DFT results

| Crystal | Symmetry | Case | Functional | Result |
|---|---|---|---|---|
| AuCrS2 | R-3m | - | PBEsol+DMFT | largest screened d-shell local moment in the paramagnetic phase 3.119 Bohr magnetons; largest instantaneous d-electron local moment 3.326 Bohr magnetons |
| Nb-Cu-Al compound NbCu2Al | P4/mmm, No. 123 | - | PBEsol+DMFT | largest screened d-shell local moment in the paramagnetic phase 0.222 Bohr magnetons; largest instantaneous d-electron local moment 1.766 Bohr magnetons; ratio of the quasiparticle effective mass to the band mass 1.124 |
| Mn-Cu-Ga compound MnCuGa | P-62m, No. 189 | (10-10)-oriented surface, 8.1 Å film | PBEsol+DMFT | largest screened d-shell local moment in the paramagnetic phase 3.731 Bohr magnetons; largest instantaneous d-electron local moment 3.832 Bohr magnetons |
| magnesium cadmium copper oxide (Mg2CdCu4O7) | R3m, No. 160 | - | PBEsol+DMFT | largest screened d-shell local moment in the paramagnetic phase 0.943 Bohr magnetons; largest instantaneous d-electron local moment 0.977 Bohr magnetons |